Computed values

Task: estimate the rev-vdW-DF2 result for trigonal SiC in P3m1, trigonal.
Answer: unit-cell volume 66.11 Å³ and number of atoms in the cell 6

Q: What does LAK give for 1T-PtS2 in P-3m1, trigonal?
A: The cell volume is 62.31 Å³, the number of formula units Z is 1 and the volume per atom is 20.77 Å³.